| crystal | symmetry | method | result |
|---|---|---|---|
| W$_{2}$MoS$_{6}$ | Cm, #8 | GFN1-xTB (tight binding) | unit-cell volume (18 atoms) 307.2 Å³ |
| Cd$_{2}$Hg$_{2}$SeTe$_{3}$ | P1, #1 | PET-OMat-S (machine-learned potential) | unit cell volume 561.5 Å³; number of formula units Z 2 |
| La$_{2}$S$_{2}$HF | P$\bar{6}$m2, #187 | SCAN | volume of the unit cell 113.0 Å³; number of atoms in the cell 6; volume per atom 18.83 Å³ |
| CuFeF$_{6}$ | P2$_{1}$/c, #14 | r²SCAN | unit cell volume (Z = 2) 190.2 Å³ |
| ZrTiNbN$_{3}$ | P3m1, #156 | PBEsol | unit cell volume 63.13 Å³; number of formula units Z 1 |
| TaMoC$_{2}$ | R$\bar{3}$m, #166 | r2SCAN+rVV10 | cell volume (hexagonal axes, Z = 3) 128.3 Å³ |
| BaSmNi$_{2}$O$_{5}$ | P4/mmm, #123 | r²SCAN | conventional cell volume 113.0 Å³; number of formula units Z 1 |
| Sn3Si3C4Ge2 | Cm | MACE-MPA-0 (machine-learned potential) | volume of the conventional unit cell (24 atoms) 401.6 Å³ |